Calculated properties

MgPt$_{2}$Ga$_{2}$ in Pmmn, No. 59 was studied in PET-MAD-S 1.6 (machine-learned potential), where its cell volume V (10 atoms) equals 168.2 Å³ and its volume per atom equals 16.82 Å³. Within MACE-MPA-0 (machine-learned potential), TaCuAl$_{4}$ in P4/mmm, No. 123 is found to have a unit cell volume (Z = 1) of 104.6 Å³. Cu$_{2}$Bi$_{2}$O$_{2}$SSe in P4mm, No. 99 was studied in MACE-MPA-0+D3(BJ) (machine-learned potential), where its unit-cell volume equals 130.9 Å³ and its number of atoms in the cell equals 8. Within r²SCAN, Li$_{5}$Mo$_{7}$N$_{12}$ in Cmc2$_{1}$, No. 36 is found to have a conventional cell volume (Z = 4) of 898.6 Å³. Ni3Pd5 in P4/mmm was studied in r²SCAN, where its unit-cell volume equals 107.7 Å³ and its number of atoms in the cell equals 8. Within PET-OMat-S+D3(BJ) (machine-learned potential), WV$_{2}$MoO$_{10}$ in P$\bar{4}$, No. 81 is found to have a volume of the conventional unit cell of 190.7 Å³ and a number of atoms in the cell of 14. Within GFN1-xTB (tight binding), rocksalt gallium nitride in Fm$\bar{3}$m, No. 225 is found to have a unit cell volume of 88.26 Å³ and a number of atoms in the cell of 8. SnSi$_{2}$O$_{6}$ in C222, No. 21 was studied in rigid-ion Morse (force field), where its unit cell volume equals 302.6 Å³ and its number of atoms in the cell equals 18. τ-Sc$_{2}$Ni$_{21}$B$_{6}$ was studied in r²SCAN, where its cell volume V (Z = 4) equals 1144 Å³. TaCo$_{2}$B$_{2}$ in Cmc2$_{1}$, No. 36 was studied in r²SCAN, where its conventional cell volume (Z = 4) equals 190.6 Å³. B2 RhAl in Pm-3m was studied in LDA, where its unit-cell volume equals 25.85 Å³, its number of formula units Z equals 1 and its volume per atom equals 12.92 Å³. Within r²SCAN, Sc$_{2}$PaIO$_{8}$ in Cmmm, No. 65 is found to have a volume of the unit cell of 318.5 Å³ and a number of atoms in the cell of 24. Cu$_{4}$Hg$_{2}$SnPbSe$_{8}$ in Imm2, No. 44 was studied in r²SCAN, where its cell volume equals 809.6 Å³ and its number of formula units Z equals 2. Within SevenNet-0 (machine-learned potential), Rb$_{2}$BiOF$_{5}$ in I4mm, No. 107 is found to have a unit-cell volume of 387.4 Å³ and a number of formula units Z of 2. Within PBE, copper is found to have a volume of the conventional unit cell of 48.77 Å³ and a number of atoms in the cell of 4. BaPt$_{4}$Al$_{4}$ in P4/nmm, No. 129 was studied in r²SCAN, where its conventional cell volume (18 atoms) equals 327.8 Å³ and its volume per atom equals 18.21 Å³. CsBiCuCl$_{6}$ in C2, No. 5 was studied in r2SCAN+U+rVV10, where its cell volume equals 593.5 Å³ and its number of atoms in the cell equals 18. Within r2SCAN+rVV10, BeAl$_{2}$Te$_{3}$Se in P1, No. 1 is found to have a conventional cell volume of 189.2 Å³, a number of formula units Z of 1 and a volume per atom of 27.03 Å³. Within B3LYP, perovskite KCuF3 in I4/mcm is found to have a conventional cell volume (20 atoms) of 284.0 Å³. SrZn$_{2}$Ag in P4/mmm, No. 123 was studied in PBEsol, where its unit cell volume (Z = 1) equals 82.94 Å³. Ni2B in P63/mmc was studied in SCAN, where its unit-cell volume equals 53.93 Å³ and its number of formula units Z equals 2. RbCs$_{2}$Bi in Fm$\bar{3}$m, No. 225 was studied in LDA, where its unit cell volume (16 atoms) equals 712.8 Å³ and its volume per atom equals 44.55 Å³. CoPtSn$_{8}$ in C222, No. 21 was studied in PET-OMat-S (machine-learned potential), where its unit cell volume (20 atoms) equals 474.2 Å³ and its volume per atom equals 23.71 Å³. Within PBE, Sr5Pb3 in I4/mmm is found to have a unit cell volume (Z = 2) of 622.0 Å³ and a volume per atom of 38.88 Å³. Rb$_{2}$LiNpCl$_{6}$ in C2/m, No. 12 was studied in r2SCAN+U, where its unit-cell volume (Z = 2) equals 582.8 Å³ and its volume per atom equals 29.14 Å³. Within r²SCAN, lutetium molybdate in Pbcn, No. 60 is found to have a volume of the unit cell (68 atoms) of 1356 Å³. PbSn in P2/c, No. 13 was studied in LDA, where its unit cell volume equals 114.6 Å³, its number of atoms in the cell equals 4 and its volume per atom equals 28.66 Å³. BaNaBiTe$_{3}$ in P2$_{1}$/m, No. 11 was studied in r²SCAN, where its unit cell volume equals 428.9 Å³ and its number of atoms in the cell equals 12. Within PET-OMAD-S (machine-learned potential), SrCd2As2 in C2/m is found to have a cell volume of 250.3 Å³, a number of atoms in the cell of 10 and a volume per atom of 25.03 Å³. Ag3Cu3Sn2 in Amm2 was studied in PET-OMat-S (machine-learned potential), where its volume of the unit cell equals 274.6 Å³ and its number of atoms in the cell equals 16. Within GFN1-xTB (tight binding), SiSn in I2$_{1}$2$_{1}$2$_{1}$, No. 24 (remark: doubtful: it relaxed to a cell whose proportions differ from the given one's by over 8%) is found to have a volume of the unit cell of 404.8 Å³ and a number of atoms in the cell of 16. Within r²SCAN, sodium hexachlorozirconate in P321, No. 150 is found to have a unit cell volume of 717.9 Å³ and a number of formula units Z of 3.